First-principles data

At the r²SCAN level, Co2NdP2 (I4/mmm) shows a bulk resistivity times mean free path along the axis where the product is largest of 17.0 ×10⁻¹⁶ Ω m² and a current spin polarization of 33 %.